Calculated properties

wurtzite GaN (P63mc) by revPBE → unit-cell volume (Z = 2) 48.45 Å³
SiTa<sub>2</sub> (I4/mcm, tetragonal) by r2SCAN → unit-cell volume (Z = 4) 192.1 Å³
HfO<sub>6</sub>Sr<sub>2</sub>Ti (Amm2, orthorhombic) by PBEsol → unit-cell volume 259.0 Å³, number of atoms in the cell 20
MgNiZn (Imma, orthorhombic) by PBEsol → unit-cell volume 168.3 Å³, number of atoms in the cell 12, volume per atom 14.03 Å³
rhombohedral graphite (C) (R-3m) by r2SCAN+rVV10 → unit-cell volume (hexagonal axes, 6 atoms) 52.43 Å³
CGe<sub>2</sub>O<sub>2</sub> (I-4m2, tetragonal) by PBE+D3(BJ) → unit-cell volume 122.6 Å³, number of atoms in the cell 10
HfVH4 (R-3m) by PBE → unit-cell volume (hexagonal axes, 18 atoms) 137.9 Å³
Ga<sub>5</sub>IrSc (P4/mmm, tetragonal) by HISS → unit-cell volume 117.9 Å³, number of atoms in the cell 7
CuO<sub>2</sub>Sc (P-6m2, hexagonal) by SevenNet-0 (machine-learned potential) → unit-cell volume 50.94 Å³, number of atoms in the cell 4, volume per atom 12.73 Å³
O<sub>8</sub>Si<sub>3</sub>Zr (P3m1, trigonal) by SevenNet-l3i5 (machine-learned potential) → unit-cell volume (12 atoms) 243.5 Å³, volume per atom 20.29 Å³
UCoSb (F-43m) by BEEF-vdW (remark: doubtful) → unit-cell volume (12 atoms) 257.5 Å³, volume per atom 21.46 Å³
Cu<sub>2</sub>NiZr (P4/mmm, tetragonal) by r2SCAN → unit-cell volume (4 atoms) 56.44 Å³, volume per atom 14.11 Å³